DFT results

With DFT (PBEsol), we obtain for CaGeSi (space group I4₁md) a volume of the conventional unit cell (Z = 4) of 256.6 Å³ and a volume per atom of 21.38 Å³.
Calculations on Y₆C₂ON₂ (space group C2/m) with DFT (r2SCAN) yield a volume of the conventional unit cell (Z = 2) of 372.7 Å³.
With DFT (PBEsol), we obtain for HgBa2Ca2Cu3O8 (space group P4/mmm) a volume of the conventional unit cell of 233.6 Å³ and a number of atoms in the cell of 16.
With DFT (r2SCAN), we obtain for NiCoSb₆ (space group C2/m) a volume of the conventional unit cell of 758.7 Å³, a number of formula units Z of 4 and a volume per atom of 23.71 Å³.
With hybrid DFT (HSE06), we obtain for CuPdIrTi (space group F4̄3m) a volume of the conventional unit cell of 222.8 Å³, a number of formula units Z of 4 and a volume per atom of 13.93 Å³.
Calculations on antifluorite SnMg₂ with DFT (PBEsol) yield a volume of the conventional unit cell of 305.6 Å³, a number of formula units Z of 4 and a volume per atom of 25.47 Å³.
Calculations on rock-salt VN (space group Fm3̄m) with DFT (PBE) yield a volume of the conventional unit cell (Z = 4) of 69.83 Å³.
With PET-OMAD-S (machine-learned potential), we obtain for WS₃ (space group Pm3̄m) a volume of the conventional unit cell (4 atoms) of 99.91 Å³ and a volume per atom of 24.98 Å³.